{"compound": "Ti2Cu3Al intermetallic", "space_group": "Cmmm", "method": "DFT-HSE06", "remark": "doubtful", "volume of the unit cell (Z = 2) [Å³]": 169.3}
{"compound": "magnesium zirconium phosphide (MgZr3P)", "space_group": "Pm-3m", "method": "WC", "unit cell volume (Z = 1) [Å³]": 116.2}
{"compound": "Ca2ZnCdAsP", "space_group": "Pm", "method": "MACE-MPA-0 (machine-learned potential)", "conventional cell volume [Å³]": 289.2, "number of formula units Z": 2}
{"compound": "gallium aluminum nitride (GaAlN2)", "space_group": "P3m1", "method": "DFT (LDA)", "cell volume V [Å³]": 43.60, "number of formula units Z": 1, "volume per atom [Å³]": 10.90}
{"compound": "Ga4SnSb2Se", "space_group": "I-42m", "method": "r2SCAN+rVV10", "volume of the conventional unit cell (16 atoms) [Å³]": 440.6}
{"compound": "L21 VFe2Al", "method": "SevenNet-l3i5 (machine-learned potential)", "cell volume (Z = 4) [Å³]": 185.9, "volume per atom [Å³]": 11.62}
{"compound": "Ba4InBi", "space_group": "C2/c", "method": "DFT-r2SCAN", "cell volume V (24 atoms) [Å³]": 1177, "volume per atom [Å³]": 49.04}
{"compound": "inverse perovskite Yb3AlC", "method": "DFT-PBEsol", "remark": "doubtful: two programs disagree under PBEsol", "unit-cell volume [Å³]": 118.5, "number of formula units Z": 1}
{"compound": "beryllium manganese oxide (Be2MnO3)", "space_group": "Cc", "method": "DFT-r2SCAN", "cell volume [Å³]": 204.0, "number of atoms in the cell": 24}
{"compound": "Fe5O4(BO3)2", "space_group": "P1", "method": "r2SCAN+U", "unit cell volume [Å³]": 210.3, "number of formula units Z": 1, "volume per atom [Å³]": 12.37}
{"compound": "pyrochlore cadmium pyrotantalate", "method": "WC", "volume of the unit cell [Å³]": 1119, "number of atoms in the cell": 88, "volume per atom [Å³]": 12.71}
{"compound": "lead(II) selenide (PbSe)", "space_group": "I4/mmm", "method": "DFT (LDA)", "cell volume (Z = 4) [Å³]": 230.8}
{"compound": "LuTi7N8", "space_group": "Fm-3m", "method": "DFT-r2SCAN", "cell volume [Å³]": 633.6, "number of atoms in the cell": 64}
{"compound": "TaCo3 intermetallic", "space_group": "I4/mmm", "method": "DFT-PBEsol", "unit cell volume (Z = 2) [Å³]": 94.13}
{"compound": "Zn5Hg2SeTe6", "space_group": "Imm2", "method": "optB88-vdW", "unit-cell volume (Z = 2) [Å³]": 865.3}
{"compound": "K2YBiSe3S", "space_group": "Pm", "method": "DFT-HSE06", "cell volume V [Å³]": 232.3, "number of atoms in the cell": 8}